| compound | space group | theory | result |
|---|---|---|---|
| antifluorite Be2B | Fm-3m | r²SCAN | unit cell volume (Z = 4) 95.52 Å³ |
| cubic barium zirconate | - | PET-OMAD-S (machine-learned potential) | volume of the unit cell 73.19 Å³; number of formula units Z 1; volume per atom 14.64 Å³ |
| Nb<sub>3</sub>AsTe<sub>3</sub> | No. 176 | r2SCAN+rVV10 | cell volume V 336.3 Å³; number of atoms in the cell 14; volume per atom 24.02 Å³ |
| ScAl<sub>3</sub>N<sub>4</sub> | No. 8 | GGA-PBE | unit cell volume 185.5 Å³; number of formula units Z 2; volume per atom 11.59 Å³ |
| MgAl<sub>5</sub> | No. 187 | r²SCAN | cell volume V (6 atoms) 101.1 Å³ |
| ZrAuCu | No. 187 | MACE-MPA-0 (machine-learned potential) | volume of the unit cell 52.11 Å³; number of formula units Z 1 |
| Mn2Zn2N | I4/mmm | GGA-PBE | unit cell volume 119.8 Å³; number of formula units Z 2 |
| La<sub>2</sub>Ni<sub>2</sub>Au | No. 65 | GAM | cell volume V 229.7 Å³; number of formula units Z 2; volume per atom 22.97 Å³ |
| HfTi<sub>4</sub>MoN<sub>6</sub> | No. 12 | r2SCAN+D3(BJ)-ATM | cell volume V 238.1 Å³; number of formula units Z 2 |
| Ta<sub>4</sub>Nb<sub>7</sub> | No. 2 | r²SCAN | volume of the conventional unit cell (Z = 1) 198.4 Å³ |
| cadmium chromium selenide spinel | - | rVV10 | cell volume 1304 Å³; number of atoms in the cell 56 |
| TiIrO<sub>4</sub> | No. 65 | GGA-PBEsol | unit cell volume 126.5 Å³; number of formula units Z 2 |
| MgMnFeO<sub>4</sub> | No. 74 | r2SCAN+U | volume of the conventional unit cell 303.8 Å³; number of atoms in the cell 28; volume per atom 10.85 Å³ |
| CrBS3 | R-3c | r2SCAN+rVV10 | unit cell volume (hexagonal axes, Z = 6) 480.3 Å³; volume per atom 16.01 Å³ |
| V<sub>2</sub>WAl | No. 131 | DFT-LDA | unit-cell volume (Z = 2) 110.5 Å³ |
| Zn<sub>15</sub>NiV<sub>16</sub>O<sub>48</sub> | No. 1 | r2SCAN+U | unit cell volume (80 atoms) 844.8 Å³ |
| Zn<sub>3</sub>Be<sub>4</sub>O<sub>7</sub> | No. 173 | r²SCAN | unit-cell volume (28 atoms) 243.9 Å³ |
| Lu<sub>2</sub>C | No. 166 | r²SCAN | cell volume (hexagonal axes) 185.0 Å³; number of atoms in the cell 9 |
| HfZr<sub>5</sub>GaSb<sub>2</sub> | No. 38 | r2SCAN+D3(BJ)-ATM | cell volume 389.4 Å³; number of formula units Z 2 |
| ordered In<sub>0.25</sub>Ga<sub>0.75</sub>As<sub>0.5</sub>Sb<sub>0.5</sub> | No. 6 | HSE | unit-cell volume (8 atoms) 217.3 Å³ |
| TiHfCN | No. 8 | PET-MAD-S 1.6 (machine-learned potential) | unit cell volume 176.3 Å³; number of formula units Z 4 |
| GaAl<sub>2</sub>AsSb<sub>2</sub> | No. 44 | GGA-PBEsol | unit-cell volume (Z = 2) 323.1 Å³ |
| Ti2WAl5 | Pmm2 | MS-B86bl | conventional cell volume (8 atoms) 126.0 Å³ |
| yavapaiite-type BaSn(PO<sub>4</sub>)<sub>2</sub> | - | r²SCAN | unit cell volume (24 atoms) 341.0 Å³ |
| Cu<sub>3</sub>NbO<sub>4</sub> | No. 215 | DFT-LDA | cell volume V 126.4 Å³; number of atoms in the cell 8 |
| CaRe2B2 | I4/mmm | GGA-PBE | unit cell volume (10 atoms) 167.4 Å³ |
| Y<sub>4</sub>Ir<sub>7</sub>Pb<sub>6</sub> | No. 229 | r2SCAN+SOC | cell volume V (34 atoms) 696.0 Å³ |
| Ge2HfZrO6 | R3m | AM05 | unit cell volume (hexagonal axes) 422.1 Å³; number of formula units Z 3 |
| SrPd2GeSb | P4/nmm | r²SCAN | unit cell volume 215.4 Å³; number of atoms in the cell 10 |
| Ta<sub>2</sub>HfC<sub>3</sub> | No. 139 | GGA-PBE | unit cell volume (12 atoms) 139.3 Å³ |
| Rh5AgSn2 | C2/m | r²SCAN | unit cell volume (Z = 2) 249.0 Å³ |
| CuCr2Se4 | Fd-3m | PET-OMat-S (machine-learned potential) | cell volume V (56 atoms) 1123 Å³ |